Simulation summary

Calculations on the (10$\bar{1}$0) hexagonal Al$_{12}$Ru$_{4}$Y$_{3}$ surface in P6$_{3}$/mmc, hexagonal with RPBE (remark: on the YAl2 side of (10−10), next to Al, Ru and Y) yield an E$_{ads}$(dissociated N$_{2}$, adjacent fragments, RPBE) of -1.23 eV.